According to DFT-r2SCAN, B13N2 (R-3m) has a d ln M/d ln V of 0.42 and a bulk modulus of 249 GPa. Experiment gives it a bulk modulus of 200 GPa (300 K, X-ray diffraction equation of state).
According to DFT-r2SCAN, Y2Ru3Al (P63/mmc) has a d ln M/d ln V of 1.99 and a bulk modulus of 141 GPa.
At the DFT-r2SCAN level, LaCoAs2 (P4/nmm) shows a d ln M/d ln V of 2.70 and a bulk modulus of 90.8 GPa.
At the DFT-r2SCAN level, La8CoCu2 (C2/m) shows a d ln M/d ln V of 2.49 and a bulk modulus of 33.3 GPa.
According to DFT-r2SCAN, Ti2Au2Ga (Cmmm) has a d ln M/d ln V of 1.55 and a bulk modulus of 128 GPa.
According to DFT-r2SCAN, Zr5Al3 (P63/mcm) has a d ln M/d ln V of 5.69 and a bulk modulus of 95.7 GPa.
At the r2SCAN+rVV10 level, MnPSe4 (C2/m) shows a d ln M/d ln V of 0.34 and a bulk modulus of 30.0 GPa.
At the DFT-r2SCAN level, Sc2CrAl3 (P63/mmc) shows a d ln M/d ln V of 0.70 and a bulk modulus of 93.6 GPa.